{"compound": "TiHfAs", "space_group": "#139", "system": "SL with (m, n) = (1, 1)", "method": "PBEsol+DMFT", "γel [mJ/(mol K²)]": 8.196}
{"compound": "InAuNi", "space_group": "#74", "method": "PBEsol+DMFT", "γel [mJ/(mol K²)]": 3.597}
{"compound": "VHfCa2N4", "space_group": "#10", "system": "with the lattice vectors of Ca2HfTaN4", "method": "PBEsol+DMFT", "γel [mJ/(mol K²)]": 18.336}
{"compound": "Pt4Ni3Ga", "space_group": "I4/mmm", "system": "(100) surface, 5.8 Å film", "method": "PBEsol+DMFT", "γel [mJ/(mol K²)]": 78.080}
{"compound": "Zr2TiSi2", "space_group": "#127", "method": "PBEsol+DMFT", "γel [mJ/(mol K²)]": 14.505}
{"compound": "NbB", "space_group": "I41/amd", "experiment": "NbB (Cmcm): Sommerfeld coefficient 1.55 mJ/(mol K²)", "method": "PBEsol+DMFT", "γel [mJ/(mol K²)]": 1.412}
{"compound": "Mo2WO8", "space_group": "#164", "system": "+3% biaxial strain parallel to (0001), zero out-of-plane strain", "method": "PBEsol+DMFT", "γel [mJ/(mol K²)]": 11.08}
{"compound": "NbMoO5", "space_group": "P4/n", "system": "on the lattice of VMoO5", "method": "PBEsol+DMFT", "γel [mJ/(mol K²)]": 13.314}
{"compound": "WVCSi", "space_group": "Pmm2", "method": "PBEsol+DMFT", "γel [mJ/(mol K²)]": 5.744}
{"compound": "CrV3C2N2", "space_group": "P-6m2", "method": "PBEsol+DMFT", "γel [mJ/(mol K²)]": 21.568}
{"compound": "AlCuFe", "space_group": "#129", "method": "PBEsol+DMFT", "γel [mJ/(mol K²)]": 30.15}
{"compound": "MoNa2Br6", "space_group": "#148", "method": "PBEsol+DMFT", "γel [mJ/(mol K²)]": 114.84}
{"compound": "Pt3Mo", "space_group": "#221", "system": "-1.5% isotropic strain within the (001) plane", "method": "PBEsol+DMFT", "γel [mJ/(mol K²)]": 20.312}
{"compound": "SnNb2Ba3O9", "space_group": "#164", "system": "+1% isotropic strain within the (10-10) plane", "method": "PBEsol+DMFT", "γel [mJ/(mol K²)]": 24.16}
{"compound": "Cu2C3S3", "space_group": "#2", "system": "at 6 GPa", "method": "PBEsol+DMFT", "γel [mJ/(mol K²)]": 5.592}
{"compound": "Cu5In4Co", "space_group": "#156", "method": "PBEsol+DMFT", "γel [mJ/(mol K²)]": 54.26}